{"formula": "HfW3O8", "sg": "P3m1", "xc": "hybrid DFT (HSE06)", "net spin moment [Bohr magnetons per atom]": 0.00}
{"formula": "Ta2Co5BeB2", "sg": "P4/mbm", "xc": "DFT-PBE", "calculated energy gap [eV]": 0.00}
{"formula": "V5W7Os4", "sg": "P2", "xc": "DFT-PBE", "density ρ [g/cm3]": 16.00, "energy above the convex hull of competing phases [meV/atom]": 6, "atomization energy per atom [eV atom⁻¹]": 7.61, "DOS at the Fermi level [per eV per atom]": 0.82}
{"formula": "Na3BO3 (trisodium orthoborate)", "sg": "Cmcm", "xc": "DFT-PBE", "net spin moment [Bohr magnetons per atom]": 0.00}